Calculated properties

Ti₈TaZrHf₂ in C2/m by SevenNet-l3i5 (machine-learned potential) -> cell volume V (24 atoms) 450.4 Å³, volume per atom 18.77 Å³
Re₂YSiC in Cmcm by GGA-PBE -> cell volume V 314.2 Å³, number of formula units Z 4
Sn₄Mn₃PdY₂ in P-4m2 by r²SCAN -> cell volume V (Z = 1) 224.4 Å³, volume per atom 22.44 Å³
BiPbAu in P3m1 by MS0 -> cell volume V 84.52 Å³, number of formula units Z 1
Mg3CrO6 in R3 by r²SCAN -> cell volume V (hexagonal axes) 297.6 Å³, number of formula units Z 3, volume per atom 9.920 Å³
CuZnO₂ in P4mm by DFT-LDA (remark: doubtful: it relaxed to a cell whose proportions differ from the given one's by over 8%) -> cell volume V 39.30 Å³, number of atoms in the cell 4
SnCd₂Cs₃Cl₉ in P-3m1 by r²SCAN+rVV10 -> cell volume V (15 atoms) 450.8 Å³
lithium iron phosphate (LiFePO₄) in Cmcm by r²SCAN+U -> cell volume V 283.6 Å³, number of formula units Z 4
RhCo₃O₆ in R3 by r²SCAN -> cell volume V (hexagonal axes, Z = 3) 269.1 Å³
TlSe-type In₀.₅Ga₀.₅Te by B3PW91 -> cell volume V (16 atoms) 500.7 Å³
EuCuP in P63/mmc by r²SCAN -> cell volume V 116.4 Å³, number of formula units Z 2, volume per atom 19.40 Å³
ThGeO4 in I41/a by GGA-PBE -> cell volume V 312.7 Å³, number of atoms in the cell 24, volume per atom 13.03 Å³
MoWGeSi₃ in P4/mmm by GGA-PBEsol -> cell volume V 164.3 Å³, number of formula units Z 2, volume per atom 13.69 Å³
W₅NbAl₂ in Cmmm by HSE -> cell volume V (32 atoms) 505.7 Å³
HfSiO4 in I41/amd by DFT-LDA -> cell volume V (24 atoms) 252.0 Å³, volume per atom 10.50 Å³
HgAsP in R3m by r²SCAN+rVV10 -> cell volume V (hexagonal axes) 223.0 Å³, number of formula units Z 3, volume per atom 24.78 Å³